Q: What does LDA give for CaMg2Sb2 (P-3m1)?
A: The conventional cell volume is 134.7 Å³, the number of formula units Z is 1 and the volume per atom is 26.94 Å³.

Q: What does r2SCAN give for Zn₃NiTi₈ (No. 123)?
A: The cell volume (Z = 1) is 188.0 Å³.

Task: estimate the r2SCAN result for CrRuTlO₆ (No. 149).
Answer: conventional cell volume 105.4 Å³ and number of atoms in the cell 9

Task: estimate the r2SCAN result for Ti₃AsSe₃ (No. 176).
Answer: volume of the conventional unit cell (Z = 2) 308.0 Å³ and volume per atom 22.00 Å³

Q: What does PBE give for AlScN₂ (No. 141)?
A: The cell volume is 161.9 Å³, the number of formula units Z is 4 and the volume per atom is 10.12 Å³.

Task: estimate the PET-OMat-S (machine-learned potential) result for OsMgO₃ (No. 148).
Answer: unit-cell volume (hexagonal axes) 324.5 Å³ and number of formula units Z 6

Task: estimate the PBE result for AlCoMoTi (No. 47).
Answer: unit cell volume (4 atoms) 56.19 Å³ and volume per atom 14.05 Å³

Q: What does r2SCAN+rVV10 give for V₂O₅ (No. 43)?
A: The volume of the conventional unit cell (56 atoms) is 896.0 Å³.

Task: estimate the PBEsol result for PbNb₂O₆ (No. 15).
Answer: unit cell volume 469.4 Å³ and number of formula units Z 4

Task: estimate the PBEsol result for Al₂ZnMg₂ (No. 10).
Answer: volume of the conventional unit cell 90.79 Å³, number of formula units Z 1 and volume per atom 18.16 Å³

Q: What does r2SCAN give for ScLi₃F₂Cl₄ (No. 139)?
A: The cell volume is 500.5 Å³ and the number of atoms in the cell is 20.

Q: What does r2SCAN+rVV10 give for SrTeS₂ (No. 113)?
A: The unit cell volume is 196.3 Å³ and the number of atoms in the cell is 8.

Q: What does r2SCAN give for Mn₇Cr₂Hf₃ (No. 166)?
A: The volume of the conventional unit cell (hexagonal axes, Z = 3) is 556.2 Å³.

Q: What does MACE-MPA-0 (machine-learned potential) give for NaCrO2 (R-3m)?
A: The conventional cell volume (hexagonal axes) is 153.9 Å³, the number of atoms in the cell is 12 and the volume per atom is 12.82 Å³.

Q: What does PBE give for NiSc₆Si₃ (No. 11)?
A: The volume of the conventional unit cell (20 atoms) is 397.0 Å³.

Q: What does PBEsol give for Ga₂MnO₄ (No. 227) (remark: not the ground state)?
A: The cell volume (56 atoms) is 601.9 Å³.